FeNi4S4 in I-42m by DFT (r2SCAN) → colour CIELAB (L*) 80, colour CIELAB (a*) -1, colour CIELAB (b*) 7, colour CIELAB (C*) 7
Zn3PtRh2Y3 in P-62m by DFT (r2SCAN) → colour CIELAB (L*) 79, colour CIELAB (a*) 1, colour CIELAB (b*) 2, colour CIELAB (C*) 2
Sn4MoMg in I4/mcm by DFT (r2SCAN) → colour CIELAB (L*) 77, colour CIELAB (a*) -2, colour CIELAB (b*) 0.00, colour CIELAB (C*) 2
SnGaCu4 in Cmcm by DFT (r2SCAN) → colour CIELAB (L*) 86, colour CIELAB (a*) 1, colour CIELAB (b*) 2, colour CIELAB (C*) 2
In2SnTe2 in C2/m by r2SCAN+rVV10 → colour CIELAB (L*) 83, colour CIELAB (a*) 0.00, colour CIELAB (b*) 0.00, colour CIELAB (C*) 1
Sr2Pt4Sn3As in P-4m2 by DFT (r2SCAN) → colour CIELAB (L*) 81, colour CIELAB (a*) 0.00, colour CIELAB (b*) 14, colour CIELAB (C*) 14
AlPdMg4 in I422 by DFT (r2SCAN) → colour CIELAB (L*) 89, colour CIELAB (a*) 1, colour CIELAB (b*) 3, colour CIELAB (C*) 3
Ga2Pt2Pd7 in Imm2 by DFT (r2SCAN) → colour CIELAB (L*) 84, colour CIELAB (a*) 1, colour CIELAB (b*) 5, colour CIELAB (C*) 5